When a (10-11)-oriented surface of Ba4RhO6 (barium rhodium oxide) (R-3c) (top layer half a layer of Rh, then 2 O) is calculated with r²SCAN, the calculated surface band gap is 0.00 eV. When MgCdS2 (magnesium cadmium sulfide) (I-42d) is calculated with r²SCAN, the rms atomic displacement of magnesium per Cartesian direction at 0 K is 0.060 Å, the rms atomic displacement of cadmium per Cartesian direction at 0 K is 0.046 Å and the rms atomic displacement of sulfur per Cartesian direction at 0 K is 0.054 Å.